Simulation summary

[Boltzmann equation in r²SCAN] barium metasilicate in P2₁2₁2₁, temperature: 300: average phonon linewidth-to-frequency ratio at 300 K from the Boltzmann transport equation with r2SCAN = 8.26 %
[Boltzmann equation in r²SCAN+rVV10] KTlTe in Pnma, temperature: 300: average phonon linewidth-to-frequency ratio at 300 K from the Boltzmann transport equation with r2SCAN = 11.28 %